{"compound": "Pd2Sr3As3", "space_group": "Cmcm", "method": "r²SCAN+rVV10", "⟨q_Bader⟩(Sr) [e]": 1.41, "⟨q_Bader⟩(Pd) [e]": -0.66, "⟨q_Bader⟩(As) [e]": -0.97}
{"compound": "Ga4CoY", "space_group": "Cmcm", "method": "r2SCAN", "mean imaginary part of the interband dielectric function from 800 to 2500 nm": 41}